First-principles data

crystal	space group	system	theory	calculated smallest direct gap [eV]
Li2CdSiO4	C2/m	ε_biax = +2.4% in the (001) plane, all other strains zero	HSE06@PBE	4.098